Q: What does r²SCANh give for CuF3 (R-3c)?
A: The calculated minimum direct band gap is 3.30 eV and the density ρ is 4.60 g/cm^3.

Task: estimate the HSE06 hybrid DFT result for CuInSi2SbAs3 (P1).
Answer: calculated minimum direct band gap 1.02 eV

Task: estimate the HSE06 hybrid DFT result for spinel CdO4Rh2.
Answer: calculated minimum direct band gap 2.75 eV

Task: estimate the HSE06 hybrid DFT result for Tl2Te3 (Cc).
Answer: calculated minimum direct band gap 1.17 eV
In experiments on Tl2Te3 (C2/c), the band gap is 0.7 eV.